First-principles data

intermetallic AuAgSn3 (C2) was studied in DFT (PBE), where its unit cell volume (20 atoms) equals 505.3 Å³.
Au2HgTe2 (gold mercury telluride) (Pmmn) was studied in SG4, where its unit cell volume equals 245.6 Å³ and its number of formula units Z equals 2.
Within r2SCAN meta-GGA, intermetallic PdIn3 (Cmcm) is found to have a unit-cell volume (Z = 4) of 385.9 Å³ and a volume per atom of 24.12 Å³.
Cl3P3Sb2V2 (Pmm2) was studied in DFT (PBEsol), where its cell volume (10 atoms) equals 215.3 Å³ and its volume per atom equals 21.53 Å³.
Na2V6C11 (sodium vanadium carbide) (Fmmm) was studied in r2SCAN meta-GGA, where its cell volume V equals 1672 Å³ and its number of formula units Z equals 8.
Within r2SCAN meta-GGA, Ge6STe5 (P-3m1) is found to have a unit cell volume of 305.1 Å³, a number of formula units Z of 1 and a volume per atom of 25.43 Å³.
defect chalcopyrite Al2CdTe4 was studied in PET-OMAD-S (machine-learned potential), where its cell volume equals 442.8 Å³ and its number of atoms in the cell equals 14.
Within rSCAN, intermetallic LuRu (Pm-3m) is found to have a cell volume of 36.43 Å³ and a number of atoms in the cell of 2.
Within r2SCAN meta-GGA, intermetallic Co2Cu3 (C2/m) is found to have a cell volume V (Z = 2) of 111.8 Å³.
Hf31RuO64 (hafnium ruthenium oxide) (Cm) was studied in r2SCAN meta-GGA, where its unit cell volume (192 atoms) equals 2131 Å³.
Within DFT (PBEsol), intermetallic TaWCo6 (P4/mmm) is found to have a cell volume V of 90.82 Å³ and a number of formula units Z of 1.
Within PET-MAD-S 1.6 (machine-learned potential), AlAs2Ga2Sb (P3m1) is found to have a volume of the unit cell (Z = 1) of 150.0 Å³ and a volume per atom of 25.00 Å³.
BrClILi3 (Cc) was studied in r²SCAN+SOC, where its cell volume V (Z = 4) equals 618.9 Å³.
Within r2SCAN meta-GGA, Al2Ba5ClIn2IrO13 (P6_3/mmc) is found to have a conventional cell volume of 754.1 Å³ and a number of atoms in the cell of 48.
intermetallic Sc3Co2Ni (P4/mmm) was studied in mBEEF, where its volume of the unit cell (Z = 1) equals 94.61 Å³.
Within r2SCAN meta-GGA, ScZrHgB3 (scandium zirconium mercury boride) (P-3m1) is found to have a volume of the unit cell (Z = 2) of 157.0 Å³ and a volume per atom of 13.08 Å³.
Within r2SCAN meta-GGA, K2TaBiO6 (potassium tantalum bismuth oxide) (P4/mmm) is found to have a unit cell volume of 136.4 Å³ and a number of formula units Z of 1.
Within r2SCAN meta-GGA, intermetallic Y2CoRhGa4 (Amm2) is found to have a cell volume of 283.2 Å³ and a number of atoms in the cell of 16.
intermetallic PdCoNi4 (Pmmm) was studied in DFT (PBEsol), where its unit cell volume (Z = 1) equals 66.96 Å³.
Within r²SCAN+rVV10, C9H14Br4 (P-1) is found to have a conventional cell volume (Z = 2) of 597.2 Å³.
Within r²SCAN+rVV10, intermetallic K3Au (C2/m) is found to have a conventional cell volume of 1478 Å³ and a number of atoms in the cell of 32.
Cd2MnI6 (cadmium manganese iodide) (P-31m) was studied in r²SCAN+rVV10, where its volume of the unit cell equals 316.1 Å³ and its number of formula units Z equals 1.
intermetallic CrFePt2 (I-4m2) was studied in r2SCAN meta-GGA, where its unit cell volume equals 113.9 Å³ and its number of atoms in the cell equals 8.
Pb4SSeTe2 (Pmm2) was studied in GFN1-xTB (tight binding), where its unit-cell volume equals 218.3 Å³ and its number of formula units Z equals 1.